## AgAu4Zn8 (Pmm2)
r2SCAN results
N_4d(E$_{F}$) of Ag in states/(eV·Ag atom): 0.030
N_5d(E$_{F}$) of Au in states/(eV·Au atom): 0.063
N_3d(E$_{F}$) of Zn in states/(eV·Zn atom): 0.005

## HfPt2Zn (Pmmn)
r2SCAN results
volume-normalised absorption cross-section of a small spherical particle in water over 400–700 nm: 14 μm²/μm³
volume-normalised absorption cross-section of a small spherical particle in water over 700–1350 nm: 4.8 μm²/μm³

## pyrite-type GeN$_{2}$, -2% axial strain in the [111] direction
HSE06 results
calculated minimum vertical band gap: 4.758 eV
50th-percentile optical transition energy: 10.53 eV
strain energy per atom: 7.178 meV/atom
σ (uniaxial, tension positive): -13.28 GPa

## cubic BaZrO$_{3}$ (Pm$\bar{3}$m), H$_\text{i}$
HSE06 results
(+/-) transition level above the valence band: 3.99 eV
(+/-) transition level below the conduction band: 0.70 eV

## LaCoSn$_{6}$ (P4/mmm), at a pressure of 1.5 GPa
PBEsol results
atomic volume: 25.0 Å^3/atom

## BiTeSe$_{3}$ (P2$_{1}$/m)
r2SCAN+rVV10 results
ρ: 6.12 g cm⁻³
energy relative to competing phases: 127 meV/atom
E$_{coh}$: 2.73 eV atom⁻¹
Fermi-level density of states: 0.30 per eV per atom

## Li$_{4}$RhIrGa$_{2}$ (P$\bar{4}$m2)
r2SCAN results
ε″ (interband, 0.5 eV): 46
ε″ (interband, 0.75 eV): 47
ε″ (interband, 1 eV): 32
ε″ (interband, 1.25 eV): 20
ε″ (interband, 1.5 eV): 16
ε″ (interband, 2 eV): 15

## Zr$_{3}$CoGa (C2/m)
r2SCAN results
density of states at the Fermi level: 0.94 per eV per atom

## L12 TiPd$_{3}$ (Pm$\bar{3}$m)
r2SCAN results
remark: without LO-TO splitting
top zone-centre optical mode: 214 cm-1

## CaSc$_{3}$Pt$_{8}$ (R3m)
r2SCAN results
atomic volume: 17.7 Å^3/atom

## Na$_{2}$BaCd$_{2}$Sn$_{2}$ (R$\bar{3}$m)
r2SCAN results
density of states at the Fermi energy including spin-orbit interaction: 0.12 per eV per atom

## BaAl2ZrO6 (R32)
MS1 results
remark: doubtful: it includes the strain energy of another functional's geometry
enthalpy of formation: -3.03 eV atom⁻¹

## La4Ni3Ag (Pmm2)
r2SCAN results
44 component of the elastic stiffness tensor in Voigt notation: 18.3 GPa
55 component of the elastic stiffness tensor in Voigt notation: 11.6 GPa
66 component of the elastic stiffness tensor in Voigt notation: 16.3 GPa

## Sc4RuAl3 (P4/mmm)
r2SCAN results
bulk modulus B$_{0}$: 95 GPa

## TaPt (Cmcm)
PET-OMat-S (machine-learned potential) results
min. optical phonon freq. at Γ (imag. as negative): 76.08 cm-1

## LaRu$_{2}$As$_{2}$ (I4/mmm), dilute-limit Ba incorporation
r2SCAN results
remark: it replaces La; with a chemical potential of -3.0 eV for the replaced atom
ΔH$_{sol}$ (elemental solute reference): -2.18 eV